Simulation summary

## MoCo$_3$Ga$_2$ (No. 123)
r2SCAN results
absorption of a small sphere in water (400 to 700 nm): 12 μm²/μm³
absorption of a small sphere in water (700 to 1350 nm): 4.9 μm²/μm³

## Y2GeAs (Cmcm)
r2SCAN results
shear modulus: 52 GPa
Young's modulus: 128 GPa

## Ti$_4$CoBi$_2$ (No. 140)
r2SCAN results
bulk modulus: 86 GPa

## epsilon-VO(PO$_4$) (No. 9), T/K = 300
r2SCAN results
cubic forces at classical thermal displacements percent of harmonic: 13
four phonon percent of heat carrying phonons scattering: 13
tunnelling percent of conductivity: 7

## CoPtPd$_2$ (No. 119)
r2SCAN results
spin polarisation near the Fermi level: -55.96 %
largest spin moment on one atom: 2.263 μB

## AuCrGeSe$_3$ (No. 63)
r²SCAN shifted to the HSE06 gap results
computed onset above band gap: 0.34 eV
onset of direct absorption at 10 per μm: 1.57 eV
direct absorption at 589 nm: 29 per μm
efficiency of an ideal solar cell 0.5 μm thick by direct absorption: 20.8 %

## ordered NiGe$_{0.125}$Si$_{0.875}$ (No. 2), isolated Cr solute atom
r2SCAN results
remark: it replaces Ni; with a chemical potential of -0.64 eV for the replaced atom
heat of solution from its element: 0.66 eV

## BrCl (No. 63)
r²SCAN+rVV10 results
mean Bader basin volume (Br): 29.9 Å³
mean Bader basin volume (Cl): 26.3 Å³

## Sc₃InS₆ (R3), Sm dopant on an In site, at the allowed chemical potentials that minimize its formation energy
r²SCAN with HSE06 band edges results
formation energy with Fermi level at valence band top (charge +2): 0.33 eV
formation energy with Fermi level at valence band top (charge 0): 0.32 eV

## Zn3V2O8 (Cmce), at 300 K
r2SCAN results
lattice thermal conductivity (a): 3.1 W/(m K)
lattice thermal conductivity (b): 3.0 W/(m K)
lattice thermal conductivity (c): 3.8 W/(m K)

## 4H-SiC (P63mc), P on C's site next to interstitial O
HSE06 results
metastable transition level above valence band (0/-1): 0.89 eV
metastable transition level below conduction band (0/-1): 2.25 eV

## Ti$_2$Ag (No. 63)
r2SCAN results
electrons per atom (filled shells, Ti 3d): 2.9
band centre from the Fermi level (filled shells, Ti 3d): -1.23 eV
electrons per atom (filled shells, Ag 4d): 9.8
band centre from the Fermi level (filled shells, Ag 4d): -5.30 eV